## ordered BaHf0.5Zr0.5O3 in Fm-3m, No. 225
DFT-r2SCAN results
mean Bader basin volume (Ba): 22.4 Å³
mean Bader basin volume (Hf): 9.8 Å³
mean Bader basin volume (Zr): 9.9 Å³
mean Bader basin volume (O): 13.8 Å³

## ordered La2NBr0.5Cl0.5 in P-6m2, No. 187
DFT-r2SCAN results
mean Bader basin volume (La): 23.3 Å³
mean Bader basin volume (N): 15.5 Å³
mean Bader basin volume (Br): 30.6 Å³
mean Bader basin volume (Cl): 26.8 Å³

## Fe2Rh2Pt5 in Fmmm, No. 69
DFT-r2SCAN results
mean Bader basin volume (Fe): 9.6 Å³
mean Bader basin volume (Rh): 14.2 Å³
mean Bader basin volume (Pt): 16.5 Å³

## CuZnP2O7 in P-1, No. 2
r2SCAN+U results
mean Bader basin volume (Cu): 10.2 Å³
mean Bader basin volume (Zn): 8.9 Å³
mean Bader basin volume (P): 2.7 Å³
mean Bader basin volume (O): 13.5 Å³